Calculated properties

| Formula | Space group | Method | Remark | Magnetic moment [μB/formula unit] |
|---|---|---|---|---|
| Au2CeSi2 | I4/mmm | r2SCAN+SOC | other calculations of this phase find no net moment | 0.92 |
| Al2As4CaGe2 | P-3m1 | HSE06 | - | 0.00 |
| BBeCsN2 | P1 | r2SCAN+rVV10 | - | 0.00 |
| MoO6TaV2 | R3 | PBE | other calculations of this phase find no net moment | 3.09 |
| ScTi4Ni4CuGe5 | R3m | HSE06 | - | 0.00 |
| Cl7KMn2 | Cmmm | TM | not the ground state | 8.0 |
| F6LiV | R-3 | r2SCAN+rVV10 | - | 0.00 |
| Li4BiTa2SbO12 | Pc | r2SCAN+rVV10 | - | 0.00 |
| IrO5W | Pm | PBE | - | 0.00 |
| Be4CaO5 | Cmc21 | r2SCAN | - | 0.00 |
| CuMg2AlTe4 | I-4 | r2SCAN+rVV10 | - | 0.00 |
| Fe2PoCl8 | C2/m | r2SCAN+U+rVV10 | - | 0.00 |